Calculated properties

## As$_2$CdK$_2$Yb (P-4m2, #115)
r2SCAN+rVV10 results
B$_0$: 30 GPa

## CGaW$_2$ (P6$_3$/mmc, #194)
PET-OMAD-S (machine-learned potential) results
B$_0$: 202 GPa

## Ni$_8$Si (I4/mmm, #139)
r²SCAN results
B$_0$: 224 GPa

## MnHfSe4 (P2/m)
r2SCAN+rVV10 results
B$_0$: 34 GPa

## Zr2Nb2CN3 (Cmmm)
PET-OMat-S (machine-learned potential) results
B$_0$: 251 GPa

## Al$_3$Os$_4$Si (P4/mmm, #123)
r²SCAN results
B$_0$: 269 GPa

## BaLaMnO$_4$ (I4mm, #107)
r2SCAN+U results
B$_0$: 118 GPa

## Ba2IrPtAl4 (Amm2)
r²SCAN results
B$_0$: 63 GPa